* C11b Ti₂Pd, Bi replacing Ti, 10% Bi: HSE06 density of states within about 0.4 eV of the Fermi level 0.501 states/eV per atom
* PdBe₂ in Pnma, orthorhombic: r²SCAN with the coupling to phonons Sommerfeld coefficient γ in r2SCAN, with any correction for spin-orbit coupling 2.22 mJ/(mol K²)
* Cs₃AuSe₂ in R3̄c, rhombohedral: r²SCAN+rVV10 mean Bader charge (Cs) 0.77 e, mean Bader charge (Au) -0.29 e, mean Bader charge (Se) -1.01 e
* AgMgAlF6 in P-31c, (10-10) surface, ending in half a plane of Ag over 2 F: r²SCAN tensile surface stress averaged over directions -0.4 N/m
* RbTlPtF6 in P312: r²SCAN with spin–orbit coupling valence spin splitting 320 meV, conduction spin splitting 14 meV, conduction spin splitting coefficient α 0.10 eV Å
* Zr₃MnSi₂ in Pnma, orthorhombic: r²SCAN nearest neighbours (Mn–Si) 2.45 Å, nearest neighbours (Zr–Mn) 2.74 Å, nearest neighbours (Zr–Si) 2.78 Å
* NbAs in I41md: r²SCAN mean linear thermal expansion (1000 K) 7.2 ppm/K, mean linear thermal expansion (1300 K) 7.3 ppm/K
* La₂Cr₂CSi₂ in I4/mmm, tetragonal, neutral Cr-site vacancy, 35-atom cell, from the pure elements: PBEsol formation energy 2.47 eV
* Sc4Se3SCl4 in Cmm2: r²SCAN+D4 formation energy -2.23 eV/atom
* K₃TaPo₃Se in R3m, rhombohedral: r²SCAN with spin–orbit coupling valence spin splitting 1 meV, valence spin splitting coefficient α 0.06 eV Å, conduction spin splitting 0.00 meV
* SrMn2O3 in Immm: r²SCAN+U shear modulus 56 GPa, Young's modulus 145 GPa
* cubic Ni₃B₇O₁₃Cl boracite: r²SCAN+U electrons per atom (filled shells, Ni 3d) 8.2, band centre from the valence band top (filled shells, Ni 3d) -2.59 eV, electrons per atom (filled shells, B 2p) 1.0, band centre from the valence band top (filled shells, B 2p) -5.65 eV, electrons per atom (filled shells, O 2p) 5.0, band centre from the valence band top (filled shells, O 2p) -3.49 eV